{"compound": "NaO4Cl", "space_group": "I-42m", "method": "OFR2", "unit-cell volume (12 atoms) [Å³]": 154.1}
{"compound": "Hf4Os5Sn", "space_group": "R-3m", "method": "DFT (r2SCAN)", "unit-cell volume (hexagonal axes) [Å³]": 509.1, "number of formula units Z": 3}
{"compound": "Li3Ni3In2", "space_group": "Pn-3m", "method": "DFT (r2SCAN)", "unit-cell volume (16 atoms) [Å³]": 219.8, "volume per atom [Å³]": 13.74}
{"compound": "quaternary Heusler MnCoNiSn", "method": "HISS", "unit-cell volume [Å³]": 226.7, "number of atoms in the cell": 16}
{"compound": "SrTiPt2", "space_group": "Cmmm", "method": "DFT (r2SCAN)", "unit-cell volume (Z = 2) [Å³]": 157.8}
{"compound": "V2PdN", "space_group": "R3m", "method": "DFT (r2SCAN)", "unit-cell volume (hexagonal axes, 12 atoms) [Å³]": 138.0}
{"compound": "magnesium oxide", "method": "rev-vdW-DF2", "unit-cell volume [Å³]": 75.25, "number of formula units Z": 4}
{"compound": "Sn3PbGe4Si4", "space_group": "P1", "method": "MACE-MPA-0 (machine-learned potential)", "unit-cell volume (12 atoms) [Å³]": 311.9, "volume per atom [Å³]": 25.99}
{"compound": "AuZn2Bi", "space_group": "P21/m", "method": "r²SCAN+rVV10", "unit-cell volume (Z = 20) [Å³]": 1641}
{"compound": "thortveitite-type lutetium pyrosilicate", "method": "AM05", "unit-cell volume [Å³]": 277.7, "number of atoms in the cell": 22, "volume per atom [Å³]": 12.62}
{"compound": "Rb2O", "space_group": "P42/mnm", "method": "DFT (r2SCAN)", "unit-cell volume (6 atoms) [Å³]": 182.0}
{"compound": "Mo3Pt5", "space_group": "Pmm2", "method": "DFT (PBEsol)", "unit-cell volume [Å³]": 120.2, "number of formula units Z": 1}
{"compound": "ScCo2Si", "space_group": "Cmcm", "method": "DFT (r2SCAN)", "unit-cell volume (Z = 4) [Å³]": 217.6}
{"compound": "BiSbTe2I2", "space_group": "Pm", "method": "r²SCAN+D4", "unit-cell volume [Å³]": 227.5, "number of atoms in the cell": 6}
{"compound": "Mn3S4", "space_group": "P-1", "method": "DFT (r2SCAN)", "unit-cell volume [Å³]": 128.0, "number of atoms in the cell": 7}
{"compound": "CoZnPF", "space_group": "P21/c", "method": "r²SCAN+rVV10", "unit-cell volume (80 atoms) [Å³]": 954.4, "volume per atom [Å³]": 11.93}
{"compound": "TiCoNiAl", "space_group": "P4/nmm", "method": "PET-OMat-S (machine-learned potential)", "unit-cell volume [Å³]": 101.5, "number of formula units Z": 2}
{"compound": "YScIn6", "space_group": "P4/mmm", "method": "PET-MAD-S 1.6 (machine-learned potential)", "unit-cell volume (Z = 1) [Å³]": 188.5, "volume per atom [Å³]": 23.56}
{"compound": "Cd2SeTe", "space_group": "R3m", "method": "DFT (PBEsol)", "unit-cell volume (hexagonal axes) [Å³]": 380.0, "number of formula units Z": 3}
{"compound": "Mg2SSe", "space_group": "R-3m", "method": "DFT (PBE)", "unit-cell volume (hexagonal axes) [Å³]": 232.7, "number of formula units Z": 3}
{"compound": "zeta-niobium pentoxide", "method": "PET-OMAD-S (machine-learned potential)", "unit-cell volume [Å³]": 336.9, "number of formula units Z": 4}
{"compound": "Ni2Ge3", "space_group": "P-3m1", "method": "SevenNet-l3i5 (machine-learned potential)", "unit-cell volume [Å³]": 73.35, "number of atoms in the cell": 5, "volume per atom [Å³]": 14.67}
{"compound": "Mn3Fe2Ge3O12", "space_group": "Ia-3d", "method": "r²SCAN+U", "unit-cell volume (Z = 8) [Å³]": 1773}
{"compound": "Hf5Al", "space_group": "P-62m", "method": "OFR2", "unit-cell volume (Z = 1) [Å³]": 123.9}